DFT results

strontium tin sulfide Sr₂SnS₄ (Ama2), Sn-on-Sr antisite defect, Wyckoff site 4b, x = 0.25, y = 0.19, z = 0.46 / HSE06 (remark: further charges may be stable) / (2+/0) level relative to the valence band maximum 0.91 eV / (2+/0) level's depth below the conduction band minimum 2.70 eV
wurtsalt ZnZrN₂, interstitial Zr / r2SCAN with HSE06 band edges (remark: further charges may be stable) / (+/0) level relative to the valence band maximum 2.34 eV / (+/0) level's depth below the conduction band minimum 0.87 eV / (0/-) level relative to the valence band maximum 2.49 eV / (0/-) level's depth below the conduction band minimum 0.72 eV
Rb6InP3S14 (C2/c), P vacancy, site 4e at 0 0.94 0.25 / r2SCAN+rVV10 with HSE06 band edges (remark: further charges may be stable) / (0/-) level relative to the valence band maximum 1.85 eV / (0/-) level's depth below the conduction band minimum 1.21 eV
SiSe2 (P21/c), N on Se's site, site 4e at 0.49 0.19 0.73 / HSE06 (remark: further charges may be stable) / (0/-) level relative to the valence band maximum 0.67 eV / (0/-) level's depth below the conduction band minimum 2.58 eV
FeSi₄P₄ (P1), Se replacing P, crystallographic site 1a located at 0.16, 0.01, 0.31 / r2SCAN with HSE06 band edges / (+/0) level relative to the valence band maximum 1.83 eV / (+/0) level's depth below the conduction band minimum 0.04 eV
barium magnesium arsenide Ba₂MgAs₂ (Cmc2₁), K replacing Ba, crystallographic site 4a located at 0, 0.2, 0.33 / r2SCAN+rVV10 with HSE06 band edges / (0/-) level relative to the valence band maximum 0.03 eV / (0/-) level's depth below the conduction band minimum 1.43 eV
alpha-quartz SiO2 (P3221), C on Si's site next to a vacancy of Si / PBE0 (remark: C_Si–v_Si(-3) may not be converged; C_Si–v_Si(-4) may not be converged; C_Si–v_Si can rearrange into a lower defect) / (3-/4-) level relative to the valence band maximum 5.97 eV
YScO₂(O₂) (Cm), C replacing O, crystallographic site 2a located at 0.78, 0, 0.66 / r2SCAN with HSE06 band edges / (2+/0) level relative to the valence band maximum 2.97 eV / (2+/0) level's depth below the conduction band minimum 2.48 eV / (0/-) level relative to the valence band maximum 3.75 eV / (0/-) level's depth below the conduction band minimum 1.70 eV / (-/2-) level relative to the valence band maximum 3.93 eV / (-/2-) level's depth below the conduction band minimum 1.52 eV
niobium rhodium germanide NbRhGe (F4̄3m), H in an interstitial position / HSE06 (remark: further charges may be stable) / (+/-) level relative to the valence band maximum 1.33 eV / (+/-) level's depth below the conduction band minimum 0.01 eV
okayamalite (Ca₂SiB₂O₇), vacant B site / HSE06 (remark: further charges may be stable) / (-/2-) level relative to the valence band maximum 3.45 eV / (-/2-) level's depth below the conduction band minimum 4.28 eV / (2-/3-) level relative to the valence band maximum 4.12 eV / (2-/3-) level's depth below the conduction band minimum 3.61 eV
CaTa₂O(P₄O₁₃)(P₂O₇) (C2/m), H in an interstitial position / DD-RSH-CAM (remark: further charges may be stable) / (+/0) level relative to the valence band maximum 5.76 eV / (+/0) level's depth below the conduction band minimum 1.66 eV / (0/-) level relative to the valence band maximum 7.21 eV / (0/-) level's depth below the conduction band minimum 0.22 eV
Ba₂OSe (Pmn2₁), vacant O site / r2SCAN+rVV10 with HSE06 band edges (remark: further charges may be stable) / (2+/+) level relative to the valence band maximum 1.24 eV / (2+/+) level's depth below the conduction band minimum 1.66 eV / (+/0) level relative to the valence band maximum 2.42 eV
InGaZnO₄ glass, Al in an interstitial position, site average / HSE06 (remark: this method failed its lab check; a learned potential made the glass; only 2 of 6 sites gave a value) / (3+/+) level relative to the valence band maximum 2.56 eV / (3+/+) level's depth below the conduction band minimum 0.08 eV
Cu3Ga3Te4Se2 (C2), Tm on Cu's site, site 4c at 0.04 0 0.29 / HSE06 (remark: 4f levels left out) / (2+/0) level relative to the valence band maximum 0.75 eV / (2+/0) level's depth below the conduction band minimum 0.56 eV
Be₂SnGeP₄ (I4̄), Mn replacing Sn / r2SCAN with HSE06 band edges / (+/0) level relative to the valence band maximum 0.05 eV / (+/0) level's depth below the conduction band minimum 1.58 eV / (0/-) level relative to the valence band maximum 0.56 eV / (0/-) level's depth below the conduction band minimum 1.07 eV / (-/2-) level relative to the valence band maximum 1.11 eV / (-/2-) level's depth below the conduction band minimum 0.52 eV
praseodymium holmium sulfide PrHo₃S₆ (P2₁/m), Mg replacing Pr / r2SCAN with HSE06 band edges (remark: 4f levels left out) / (+/-) level relative to the valence band maximum 0.47 eV / (+/-) level's depth below the conduction band minimum 1.32 eV